First-principles data

DFT (r2SCAN) run on Cr₂InTlO₈ (space group C2/m, no. 12) finished: cell volume V = 395.5 Å³, number of formula units Z = 2
DFT (r2SCAN) run on Pb₃SrS₄ (space group Pm3̄m, no. 221) finished: cell volume V = 214.9 Å³, number of formula units Z = 1
DFT (PBEsol) run on MoW₂Ge₃Si₃ (space group I4mm, no. 107) finished: volume of the conventional unit cell (Z = 2) = 254.2 Å³
DFT (r2SCAN) run on rubidium metaborate (RbBO₂) (space group R3̄c, no. 167) finished: volume of the conventional unit cell (hexagonal axes) = 1170 Å³, number of formula units Z = 18
DFT (r2SCAN) run on GaAuLa (space group Imm2, no. 44) finished: cell volume = 278.6 Å³, number of atoms in the cell = 12
HSE06+D3(BJ) run on AlGaLa₂ (space group R3m, no. 160) finished: volume of the conventional unit cell (hexagonal axes) = 291.8 Å³, number of formula units Z = 3
DFT (r2SCAN) run on LiTl2InF6 (space group Fm-3m) finished: unit cell volume = 590.8 Å³, number of formula units Z = 4, volume per atom = 14.77 Å³
PET-OMat-S (machine-learned potential) run on CuFeSb₂O₆ (space group R3, no. 146) finished: volume of the unit cell (hexagonal axes) = 421.8 Å³, number of formula units Z = 3
r2SCAN+D3(BJ) run on InTlRbCsO₄ (space group P2/m, no. 10) finished: unit cell volume = 133.6 Å³, number of formula units Z = 1
BLYP run on Co3Sn2S2 (space group R-3m) finished: conventional cell volume (hexagonal axes, 21 atoms) = 358.3 Å³, volume per atom = 17.06 Å³
PET-MAD-S 1.6 (machine-learned potential) run on Zn₂MgO₃ (space group P3̄m1, no. 164) finished: unit cell volume (Z = 1) = 57.51 Å³
BLYP run on ZnCdS₂ (space group P4̄m2, no. 115) finished: volume of the unit cell = 98.18 Å³, number of atoms in the cell = 4
DFT (r2SCAN) run on IrCaNaH₆ (space group P4/nmm, no. 129) finished: unit-cell volume = 190.0 Å³, number of formula units Z = 2
DFT (PBE) run on ScGaAlN3 (space group P3m1) finished: unit cell volume (6 atoms) = 74.08 Å³
HSE03 run on Nb3RuCN2 (space group Immm) finished: volume of the unit cell = 161.7 Å³, number of atoms in the cell = 14
DFT (PBEsol) run on ZnCdCu₂O₄ (space group P4/mmm, no. 123) finished: unit cell volume = 83.55 Å³, number of atoms in the cell = 8
HSE06+D3(BJ) run on Sn₃SeS₅ (space group R3, no. 146) finished: volume of the conventional unit cell (hexagonal axes, 27 atoms) = 601.2 Å³
DFT (PBEsol) run on Ba₅N₂S₂ (space group C2/m, no. 12) finished: unit cell volume (18 atoms) = 517.0 Å³, volume per atom = 28.72 Å³
PBE+D3 run on AlBAs₂ (space group P6̄m2, no. 187) finished: unit cell volume (4 atoms) = 89.90 Å³
DFT (r2SCAN) run on GeSi₂O₆ (space group C2/c, no. 15) finished: unit cell volume = 391.0 Å³, number of formula units Z = 4, volume per atom = 10.86 Å³
DFT (PBE) run on VTaK₂O₆ (space group Fm3̄m, no. 225) finished: unit cell volume = 485.4 Å³, number of formula units Z = 4, volume per atom = 12.14 Å³
rVV10 run on Nb₄Si₃GeS₄ (space group I4̄2m, no. 121) finished: unit cell volume = 391.4 Å³, number of formula units Z = 2, volume per atom = 16.31 Å³
DFT (r2SCAN) run on MnNiSi2 (space group P21) finished: cell volume (8 atoms) = 90.08 Å³
PBE+D3(BJ) run on Al2AsSb (space group R3m) finished: volume of the conventional unit cell (hexagonal axes, 12 atoms) = 309.6 Å³